K4TlBr5 (Immm); r2SCAN shifted to the HSE06 gap+SOC; refractive index at 589 nm (along a): 1.78; refractive index at 589 nm (along b): 1.83; refractive index at 589 nm (along c): 1.78
MgCd$_{2}$Se$_{2}$S (Cmc2$_{1}$), Cr substitutional on Mg (CrMg); r2SCAN+rVV10 with HSE06 band edges; emission width at 300 K (electron capture at charge +1): 0.33 eV
LiPbTiF$_{6}$ (Cc); r2SCAN+U; electron density of states mass: 9.1 m_e; effective density of conduction states at 300 K: 6.9e+20 per cm³; distance to the next conduction band of its spin: 0.00 eV; distance to the conduction bottom of the other spin: 0.56 eV; hole density of states mass: 27 m_e; effective density of valence states at 300 K: 3.6e+21 per cm³
Cu$_{3}$PTe$_{4}$ (P$\bar{4}$3m); DFT-r2SCAN; formation energy: -0.02 eV/atom
C$_{6}$H$_{4}$N$_{2}$O (P2$_{1}$/c); DFT-HSE06; calculated least direct gap: 3.43 eV; calculated band gap with spin-orbit coupling: 3.38 eV
Pt$_{3}$TeSe$_{4}$S (Cm); TM (remark: doubtful: it includes the strain energy of another functional's geometry); formation energy: -0.35 eV/atom
ZrCdNAs (R$\bar{3}$m); PET-OMat-S (machine-learned potential); lowest optical phonon at the zone centre (negative if imaginary): 66.62 cm⁻¹
Ni(111) on NaTaO3(120) (orthorhombic perovskite structure); r2SCAN+rVV10 (remark: this method failed a lab check: a work of adhesion's change between two substrates); work of separation: 1.11 J/m²; work of adhesion (at most twice the metal's surface energy): 1.11 J/m²; contact angle: 123 degrees
NaZrS$_{2}$ (R$\bar{3}$m); DFT-r2SCAN; mean Bader basin volume (Na): 8.8 Å³; mean Bader basin volume (Zr): 13.4 Å³; mean Bader basin volume (S): 28.5 Å³
BaY$_{2}$O$_{4}$ (Pnma), conduction-band electrons; HSE06+SOC; Seebeck coefficient at 300 K (doping 1e+18 per cm³): -449 μV/K; Seebeck coefficient at 300 K (doping 1e+19 per cm³): -255 μV/K; Seebeck coefficient at 300 K (doping 1e+20 per cm³): -95 μV/K
Ba$_{2}$ZnTcO$_{6}$ (Fm$\bar{3}$m); DFT-HSE06; sizes of the largest moments within atomic spheres (Tc): 0.55 μB
CsAs3O8 (C2/c); DFT-HSE06; calculated band gap: 4.60 eV
Ba$_{7}$Nb$_{6}$O$_{21}$ (R$\bar{3}$m); DFT-r2SCAN; nearest neighbours (Nb–O): 1.85 Å; nearest neighbours (Ba–O): 2.69 Å
SrAlGeF (P4/nmm), at 600 K; DFT-r2SCAN; median free path (heat carriers): 6.9 nm; median speed (heat carriers): 2.3 km/s; median lifetime (heat carriers): 3.3 ps
Ba$_{2}$Pt$_{3}$AgGa$_{4}$ (P$\bar{4}$m2); DFT-r2SCAN; volume: 21.5 Å³/atom
Fe$_{2}$TeO$_{6}$ (P4$_{2}$/mnm), at 300 K; r2SCAN+U; frequency below which heat is carried (50%): 88 cm-1; frequency below which heat is carried (90%): 201 cm-1
weberite-type La$_{3}$TaO$_{7}$; DFT-r2SCAN; distance to the next valence band: 0.03 eV
Cu2Ag2AuZn2 (C2/m); DFT-r2SCAN; unscreened plasma energy of free electrons: 8.26 eV; least unscreened plasma energy over polarisations: 7.59 eV; plasmonic quality −ε1/ε2 at 633 nm: 4.9; sunlight absorbed by an opaque piece: 17 %; daylight through a 10 nm film: 52 %; width of hyperbolic range: 0.00 eV
Rb$_{2}$NaCu$_{2}$Br$_{6}$ (C2/m); r2SCAN+U+rVV10; calculated whole band gap of the insulating spin: 3.62 eV
AcAgHg2F8 (I-4m2); DFT-r2SCAN; electrons per atom (filled shells, Ac 5f): 0.4; band centre from the valence band top (filled shells, Ac 5f): -3.91 eV; electrons per atom (filled shells, F 2p): 5.6; band centre from the valence band top (filled shells, F 2p): -3.58 eV
V$_{5}$Ir$_{4}$Pt (P4/mmm); DFT-r2SCAN; net magnetic moment: 0.00 μB/atom
AlCr$_{2}$Se$_{4}$ (Fd$\bar{3}$m), (111) surface, outermost layer Al, subsurface 3 Se; DFT-r2SCAN; work function: 5.06 eV
Na2Mg2RuH8 (Pbam), holes; HSE06+SOC; highest power factor over relaxation time (300 K): 7.0 ×10¹⁰ W/(m K² s); highest power factor over relaxation time (600 K): 9.0 ×10¹⁰ W/(m K² s); highest power factor over relaxation time (900 K): 9.1 ×10¹⁰ W/(m K² s)
Pb2Bi2Te5 (P-3m1), (10-11) surface, ending in half a plane of Te over Te and Te; r2SCAN+rVV10; surface energy: 0.55 J/m2